Calculated properties

DFT-r2SCAN run on Ag2F5FrRb (P4/mmm, #123) finished: first-neighbor distance r(Ag–F) = 2.21 Å, first-neighbor distance r(Rb–F) = 2.84 Å, first-neighbor distance r(Fr–F) = 3.11 Å
DFT-r2SCAN run on O-AlNbTi2 finished: first-neighbor distance r(Ti–Nb) = 2.75 Å, first-neighbor distance r(Ti–Al) = 2.78 Å